Simulation summary

We ran r2SCAN+rVV10 on Ba2ZnAs2 (Ibam) (T = 600 K) and found that its κ_ph is 0.86 W m⁻¹ K⁻¹, its lattice thermal conductivity κ_l in the absence of isotopic disorder is 0.86 W m⁻¹ K⁻¹, its lattice thermal conductivity of a polycrystal with 100 nm grains is 0.73 W m⁻¹ K⁻¹, its lattice thermal diffusivity α_L is 0.63 mm²/s, its volumetric heat capacity at constant volume is 1.36 MJ/(m³ K) and its heat-capacity-weighted anharmonic phonon linewidth as a percentage of frequency is 5.4. We ran HLE17 on BaTiO3 (Amm2) and found that its theoretical minimum direct energy gap is 2.826 eV. When BaTiO3 (tetragonal, P4mm) is measured, the smallest direct gap is 3.13 eV (single crystal, 298 K, from k^2 extrapolation, optical absorption edge). When Pd9AgAl2 (P4/mmm) is calculated with r²SCAN, the nearest-neighbour Pd–Al distance is 2.69 Å, the NN Pd–Pd separation is 2.71 Å and the nearest-neighbour Pd–Ag distance is 2.78 Å. We ran r²SCAN on Ni12ZnB5 (Immm) and found that its 11 component of the elastic stiffness tensor in Voigt notation is 377 GPa, its 12 component of the elastic stiffness tensor in Voigt notation is 158 GPa, its 13 component of the elastic stiffness tensor in Voigt notation is 176 GPa, its 22 component of the elastic stiffness tensor in Voigt notation is 366 GPa, its 23 component of the elastic stiffness tensor in Voigt notation is 160 GPa and its 33 component of the elastic stiffness tensor in Voigt notation is 391 GPa. We ran PET-OMat-S (machine-learned potential) on Hg3Zn5FeSe9 (P3) (distant dopant pair) and found that its E_int of the pair (< 0 for attraction) is 0.090 eV. When the (10-10) surface of Ti2Ge (P-62m) (6.0 Å film) is calculated with CHGNet 0.3.0 (machine-learned potential), the surface energy σ is 1.35 J/m^2. When Nd5Ir2 (C2/c) is calculated with r²SCAN, the Tc for a Coulomb pseudopotential of 0.10 with 4f moments neglected is 3.3 K and the Tc for a Coulomb pseudopotential of 0.16 with 4f moments neglected is 1.8 K. We ran HSE06 on SiC(11-20) (P3m1) (outermost layer SiC, subsurface SiC, from the bulk band edges) and found that its conduction band minimum below the vacuum level is 3.82 eV. Experiment gives SiC (4H, P63mc) a surface electron affinity of 3.55 eV.